Task: estimate the HISS result for Zn<sub>4</sub>NiCuGa<sub>2</sub> [P4/mmm].
Answer: computed energy band gap 0.00 eV

Task: estimate the HSE06 result for Ca(H<sub>2</sub>PO<sub>2</sub>)<sub>2</sub> [C2/c].
Answer: computed energy band gap 7.13 eV

Q: What does r2SCAN+rVV10 give for Nb<sub>5</sub>AlSn<sub>2</sub> [I4/mcm]?
A: The computed energy band gap is 0.00 eV.

Experiment gives CuGe2P3 (phase not stated) a band gap of 0.9 eV (298 K).
Q: What does HSE06 give for CuGe<sub>2</sub>P<sub>3</sub> [Cc]?
A: The computed energy band gap is 0.64 eV.